DFT results

r2SCAN meta-GGA predicts that InNbO3 in Fd-3m has a shear modulus of 77 GPa and a Young's modulus (Y) of 192 GPa.
r2SCAN+U gives Ca3Zn2V3O12 in I41/acd a shear modulus of 56 GPa and a Young's modulus (Y) of 146 GPa.